VFePt₂ (P4/mmm, #123) by r2SCAN -> N(E_F) with SOC 0.42 per eV per atom, atomisation energy per atom including spin-orbit effects 5.41 eV per atom
Sr₂RuIO₆ (R3̄, #148) by r2SCAN -> crystallographic density D_x 5.29 g/cm^3, ΔE vs. competing phases 51 meV atom⁻¹, atomization energy per atom 4.65 eV per atom
MnRh2Al (Fm-3m) by r²SCAN+SOC -> total magnetic moment per atom 1.09 μB/atom
BaCa₂MgIn₄ (R3̄m, #166) by r2SCAN -> closest Mg–In contact distance 3.05 Å, closest Ca–In contact distance 3.07 Å, closest Ba–In contact distance 3.74 Å
AgCu8 (I4/mmm) by OFR2 (remark: doubtful: it includes the strain energy of another functional's geometry) -> E − E(P3̄1m) -8.15 meV atom⁻¹
Ba₂TaO₄ (I4/mmm, #139) by r²SCAN with the coupling to phonons -> r2SCAN Sommerfeld coefficient 6.34 mJ/(mol K²)
V₄MnCo₃ (Im3̄m, #229), double counting: fixed, bands: r2scan, kelvin: 600 by r²SCAN+DMFT at 600 K with a fixed double counting, paramagnetic -> paramagnetic DMFT band gap 0.0 eV, largest long-lived local moment along one axis in paramagnetic DMFT 0.72 μB, maximum DMFT instantaneous local moment √⟨m_z²⟩ 1.88 μB
Ge–amorphous Mg₀.₈B₀.₂O₀.₈N₀.₂ interface by dielectric-dependent PBE0 (remark: a learned potential made the glass; this method failed its lab check) -> calculated E_g (insulator) 5.044 eV
Se₀.₄₈S₀.₂₆As₀.₁₆Te₀.₁ glass by r²SCAN with HSE06's shift (remark: a learned potential made the glass; this method failed a lab check: Tauc gap, between like materials) -> calculated optical gap E_opt from Tauc extrapolation 1.382 eV
Li₂MgY₃S₆ (C2/m, #12) by HSE06 -> ΔE_f -1.99 eV per atom
KMgSb (P4/nmm, #129) by r²SCAN+rVV10 -> elastic shear modulus 16 GPa, elastic modulus 41 GPa
Ti₀.₅₄Nb₀.₂₆Bi₀.₂O₂.₀₃ glass by r²SCAN+rVV10 (remark: a learned potential made the glass; this method failed its lab check; its conductivities tend to be low) -> vibrational thermal conductivity at 600 K in the Allen–Feldman model 1.03 W/mK
2H-barium nickelate, neutral O-site vacancy (VO) by r²SCAN+U -> change in total cell magnetization due to one vacancy 0.00 μB
KGaH₄ (potassium gallium hydride) (Pnma, #62), Ga-site Sn (SnGa), μ_i fixed by the host's decomposition phases by r²SCAN with HSE06 band edges (remark: further charges may be stable) -> formation energy (charge +1, Fermi level at VBM) -1.84 eV, formation energy (charge 0, Fermi level at VBM) 2.20 eV, formation energy (charge -1, Fermi level at VBM) 6.15 eV
LiBaPd2Ge2 (P-3m1) by r2SCAN -> EFG V_zz (Ge) -2.83 ×10²¹ V/m², η_Q(Ge) 0.00, abs(C_Q) for Ge 13.4 MHz, Ge NQR frequency ν_NQR (highest line) 2.23 MHz
FeIn₂SiSe₆ (P2₁2₁2, #18) by r²SCAN+rVV10 -> volume per atom 26.6 Å^3/atom
OsSbSe (P21/c), I on Se's site, in the growth that favours it most by r²SCAN with HSE06 band edges -> formation energy (charge +1, Fermi level at VBM) 1.59 eV, formation energy (charge 0, Fermi level at VBM) 2.84 eV, formation energy (charge -1, Fermi level at VBM) 4.15 eV
BaZn(BO₃)F (P6̄, #174), Ba 3d5/2 level by HSE06 -> core-level-to-VBM binding energy difference 773.71 eV
TaMn4PtC2 (Immm) by MACE-MPA-0 (machine-learned potential) -> ΔE_f -0.24 eV per atom
SrCr₂O₇ (strontium dichromate) (P4₂/nmc, #137) by r²SCAN with spin–orbit coupling -> valence-band spin-splitting energy 0.00 meV, k-linear spin-splitting coefficient of the valence band 0.00 eV Å, SOC-induced conduction-band spin splitting 0.00 meV, conduction band spin splitting parameter α_c 0.00 eV Å
IrB₂ (iridium diboride) (Pmmn, #59), at 15 GPa by optB88-vdW -> DOS within ~0.2 eV of E_F 0.262 states/eV per atom
3R-niobium disulfide by vdW-DF-cx -> crystallographic density D_x 4.60 g/cm^3, ΔE vs. competing phases 13 meV atom⁻¹, DOS at the Fermi level 0.91 per eV per atom; vs expt.: density = 4.4 g/cm³ (rhombohedral, 298 K)
Y₂GeNbN₅ (Cmc2₁, #36) by r²SCAN with spin–orbit coupling (remark: The undoped crystal's own electrons and holes change the coefficient by 10 μV/K or more up to 10¹⁸ per cm³ at 600 K and up to 10¹⁹ at 900 K, and the second set's often at heavier doping and lower temperature too. Those values, of which some even have their sign reversed, hang on the gap, and on giving electrons and holes the same relaxation time. r2SCAN usually makes a gap too narrow. HSE06 gives these bands a gap of 1.09 eV) -> Seebeck coefficient at zero doping and 300 K with 1/τ(E) ∝ DOS(E) -610 uV/K, Seebeck coefficient at zero doping and 600 K with 1/τ(E) ∝ DOS(E) -375 uV/K, Seebeck coefficient at zero doping and 900 K with 1/τ(E) ∝ DOS(E) -298 uV/K
K2MoO2(P2O7) (C2/c) by r2SCAN -> rms vibrational amplitude of potassium along a single axis at T = 0 K 0.065 Å, rms vibrational amplitude of molybdenum along a single axis at T = 0 K 0.038 Å, rms vibrational amplitude of phosphorus along a single axis at T = 0 K 0.044 Å, rms vibrational amplitude of oxygen along a single axis at T = 0 K 0.064 Å